Simulation summary

We ran HSE06+BSE on CaZrNb2O8 (I-4m2) (+4.5% shear strain between [110] and [001]) and found that its binding energy of the lowest zero-momentum exciton is 0.482 eV, its reflectance (589 nm) is 13.37 % and its 589 nm refractive index is 2.152.
We ran HSE06 on Va_Be in Be1 Hg1 Se2 (I-42d) and found that its (2+/0) charge transition level above the VBM is 0.47 eV, its (2+/0) charge transition level below the CBM is 1.39 eV, its (0/2-) charge transition level above the VBM is 0.68 eV and its (0/2-) charge transition level below the CBM is 1.17 eV.
When iseite (Mn2Mo3O8) is calculated with r²SCAN+D4, the enthalpy of formation is -2.15 eV/atom.
When Al1 B2 Rh5 Y2 (P4/mbm) is calculated with r2SCAN, the electric field gradient V_zz at Y is 10.1 ×10²¹ V/m², the asymmetry parameter η of the Y EFG tensor is 0.45, the electric field gradient V_zz at Al is 1.71 ×10²¹ V/m², the asymmetry parameter η of the Al EFG tensor is 0.00, the magnitude of e²qQ/h at the Al site is 6.05 MHz and the position of the highest-frequency peak in the aluminum NQR spectrum is 1.81 MHz.
When Ir2 Nb1 Pt1 (P4/mmm) is calculated with r2SCAN, the lightness (L*) is 83, the a* value is 0.00, the color parameter b* is -2 and the CIE 1976 a,b chroma is 2.
We ran SG4 on orthorhombic zinc germanium nitride (Pna2_1) and found that its average ε_∞ is 6.047 and its direction-averaged n(0) is 2.459. As measured, ZnGeN2 (Pna21) has a refractive index of 2.46 (film, at 632.8 nm, along c, ellipsometry).
When a neutral H interstitial in SrMg5 (P6/mmm) (72-atom cell) is calculated with r²SCAN+D3(BJ), the DOS within ~0.4 eV of E_F is 0.526 states/eV per atom.
When TiN(100) deposited on MgV2O6(201) is calculated with r²SCAN+rVV10, the shortest interatomic distance across the interface is 1.83 Å and the interfacial dipole is -3.12 eV.
We ran r2SCAN on Pd2Ag2AuIn2 (C2/m) and found that its volume-normalized absorption cross section of a small nanosphere in water (400–700 nm) is 23 μm²/μm³ and its volume-normalized absorption cross section of a small nanosphere in water (700–1350 nm) is 3.0 μm²/μm³.
We ran r2SCAN on Ag1 Ca2 S4 Sb1 (Fmm2) and found that its electric field gradient V_zz at Ag is -4.07 ×10²¹ V/m², its asymmetry parameter η of the Ag EFG tensor is 0.01, its electric field gradient V_zz at Ca is 0.71 ×10²¹ V/m², its asymmetry parameter η of the Ca EFG tensor is 0.02, its magnitude of e²qQ/h at the Ca site is 0.699 MHz and its position of the highest-frequency peak in the calcium NQR spectrum is 0.150 MHz.
We ran r²SCAN+rVV10 on Hg2 S3 Zn1 (P1) and found that its enthalpy of formation is -0.46 eV/atom.
We ran HSE06 on cubic spinel cadmium indate (under biaxial strain of +1.2% in the (111) plane) and found that its min. optical phonon freq. at Γ (imag. as negative) is 89.33 cm^-1.
We ran r²SCAN+U on B4 Ni3 O12 Pa1 (C2) and found that its local magnetic moment on Pa is 0.04 μB.
When In3 S4 (C2/m) is calculated with r2SCAN, the r2SCAN electron-phonon resistivity at room temperature in the lowest-resistivity direction is 49.36 μΩ·cm, the resistivity ratio of the least conductive to the most conductive direction at the r2SCAN level is 7.50, the electrical resistivity due to phonon scattering at 77 K, calculated with Ziman's formula and the r2SCAN functional is 13.07 μΩ·cm, the temperature coefficient of the phonon-limited resistivity at room temperature in r2SCAN is 0.359 % per K, the Drude relaxation time at room temperature (r2SCAN) is 5.6 fs and the plasma energy ħω_p (r2SCAN) is 3.35 eV.
When Ba4 Se3 Si2 Te5 (P1) is calculated with r²SCAN+rVV10 and r²SCAN, the max. thickness-shear k² is 0.2 %, the maximum effective transverse piezoelectric stress constant of a clamped thin film is 0.07 C/m² and the max. energy harvesting FoM is 0.05 GPa.
We ran SOGGA on ordered Sb3Te0.5Se1.5 (Pm) (under biaxial strain of +3.6% in the (100) plane) and found that its mean atomic volume is 28.7 A^3/atom.
We ran HSE06+SOC on hole transport in sodium yttrium sulfide (R-3m) and found that its thermoelectric power at room temperature and a carrier density of 1e+18 cm⁻³ is 551 μV K⁻¹, its thermoelectric power at room temperature and a carrier density of 1e+19 cm⁻³ is 359 μV K⁻¹, its thermoelectric power at room temperature and a carrier density of 1e+20 cm⁻³ is 202 μV K⁻¹ and its thermoelectric power at room temperature and a carrier density of 1e+21 cm⁻³ is 92 μV K⁻¹.
We ran HSE06 on Br6 Co1 Mn1 Rb2 (P-1) and found that its computed E_g^dir is 3.47 eV.
We ran AMSET without the carriers' screening of phonons (r²SCAN's bands fitted to HSE06's, with spin-orbit coupling) on ordered Mg0.25Zn0.75S (P-43m) and found that its relative contribution of polar optical phonons to electron scattering in the pure crystal at 900 K is 95 %, its n-type power factor anisotropy at 900 K (AMSET, best-axis peak over worst-axis value at the same doping) is 1.0, its AMSET-calculated best-axis power factor (PF) at 900 K, maximized over electron concentration is 4.1 μW/(cm K²), its n-type electrical conductivity from AMSET at a carrier density of 10¹⁹ cm⁻³ and T = 900 K is 52 S/cm and its electron drift mobility μ computed using AMSET at a carrier density of 10¹⁹ cm⁻³ and 900 K is 33 cm² V⁻¹ s⁻¹.
We ran r²SCAN+rVV10 on LaAlO3(10−10) with a Ta(110) overlayer (remark: the interface didn't stay intact; this method failed a lab check: a work of adhesion's change between two substrates) and found that its work of interfacial separation per unit area is 1.92 J/m2, its interfacial work of adhesion (bounded above by 2γ of the metal) is 1.92 J/m2 and its wetting angle is 109 degrees.
We ran r²SCAN+rVV10 on tetragonal zirconia-structured ZrO2(101) with a Sb(0001) overlayer (remark: this method failed a lab check: a work of adhesion's change between two substrates) and found that its work of interfacial separation per unit area is 0.32 J/m2, its interfacial work of adhesion (bounded above by 2γ of the metal) is 0.32 J/m2 and its wetting angle is 86 degrees.
We ran r2SCAN on O2 Rb1 Tl1 (R-3m) and found that its electric field gradient V_zz at Rb is -11.5 ×10²¹ V/m², its asymmetry parameter η of the Rb EFG tensor is 0.00, its magnitude of e²qQ/h at the Rb site is 37.1 MHz, its position of the highest-frequency peak in the rubidium NQR spectrum is 18.5 MHz, its electric field gradient V_zz at Tl is 12.5 ×10²¹ V/m² and its asymmetry parameter η of the Tl EFG tensor is 0.00.
We ran r2SCAN on Ag9Au2Sn (P4/mmm) and found that its n(Sn 5p) per atom summed over filled states is 3.1 and its mean energy of the filled tin 5p states measured from the Fermi level is -3.46 eV.
We ran r2SCAN on As2 La1 Sc1 (R-3m) and found that its mean atoms-in-molecules (AIM) basin volume for La is 22.2 Å³, its mean atoms-in-molecules (AIM) basin volume for Sc is 11.8 Å³ and its mean atoms-in-molecules (AIM) basin volume for As is 32.9 Å³.